{"compound": "PbLu", "space_group": "Cmcm, orthorhombic", "method": "PET-MAD-S 1.6 (machine-learned potential)", "lowest zone-center optical phonon frequency (negative if imaginary) [1/cm]": 28.69}
{"compound": "CaC2-type LuC₂", "method": "r²SCAN", "highest phonon energy ħω_max [meV]": 210}